Computed values

Formula, Space group, System, Theory, Remark, Result
monoclinic HfO2, P21/c, C on O's site next to S on O's site, HSE06 hybrid DFT, C_O–S_O(+6) may not be converged; C_O–S_O(+4) may not be converged; a level of C_O–S_O may be missing, transition level above valence band (+6/+4) 2.26 eV; transition level below conduction band (+6/+4) 3.42 eV
Sr4Ni3Bi8, P-4m2, -, r²SCAN+rVV10, -, interband ε2 (3 eV) 4.8; interband ε2 (5 eV) 7.6
monoclinic VCrS3, P2_1/m, -, r2SCAN meta-GGA, -, "rms displacement at 298 K (S, a) 0.077 Å; rms displacement at 298 K (S, b) 0.075 Å; rms displacement at 298 K (S, c) 0.082 Å"
Ti2CoAl5, P4/mmm, at 1.5 GPa, TASK, "doubtful: the run may have ended in a false, metastable or unconverged electronic or spin state", magnetic moment 0.19 μB per atom
tetragonal PaRb2I2Br4, I4/mmm, -, HSE06 hybrid DFT, -, calculated least direct gap 3.32 eV
monoclinic Cu2YF6, C2/m, -, r2SCAN meta-GGA, -, mean phonon frequency 227 cm-1; Debye temperature of the mean phonon frequency 436 K; widest phonon gap 0 cm-1; zero point energy 42.3 meV/atom; isochoric specific heat at 298 K 0.604 J/(g K)
hexagonal GaRu6Ge, P-6m2, -, PET-OMAD-S (machine-learned potential), -, formation energy 0.06 eV per atom
orthorhombic In3CuSc2, Pmm2, -, r2SCAN meta-GGA, "metallic, and in good metals electrons carry most of the heat", bulk over shear modulus 1.92; longitudinal sound speed 4.47 km/s; transverse sound speed 2.48 km/s; mean sound speed 2.76 km/s; Debye temperature 298 K; minimum lattice thermal conductivity 0.69 W/(m K)
triclinic CaP3, P-1, -, r²SCAN + spin-orbit coupling, "The undoped crystal's own electrons and holes change the coefficient by 10 μV/K or more up to 10¹⁹ per cm³ at 300 K, up to 10²⁰ at 600 K and up to 10²⁰ at 900 K, and the second set's often at heavier doping and lower temperature too. Those values, of which some even have their sign reversed, hang on the gap, and on giving electrons and holes the same relaxation time. r2SCAN usually makes a gap too narrow. HSE06 gives these bands a gap of 0.33 eV", "undoped Seebeck coefficient (best conducting, 300 K) 82 μV/K; undoped Seebeck coefficient (best conducting, 600 K) 109 μV/K; undoped Seebeck coefficient (best conducting, 900 K) 120 μV/K; undoped Seebeck coefficient (second, 300 K) -86 μV/K; undoped Seebeck coefficient (second, 600 K) -105 μV/K; undoped Seebeck coefficient (second, 900 K) -123 μV/K"
cubic Co7Sc4Ge6, Im-3m, -, r2SCAN meta-GGA, -, magnetic moment 0.00 μB per atom
trigonal YGeTaO6, P312, -2% equibiaxial strain in (0001), HSE06 hybrid DFT, doubtful, hole mass (harmonic mean over directions) 2.018 m_e
monoclinic SiAs, -, evaluated at temperature T = 300 K, r²SCAN+rVV10, -, cubic forces at classical thermal displacements percent of harmonic 14; four phonon percent of heat carrying phonons scattering 7; tunnelling percent of conductivity 0.00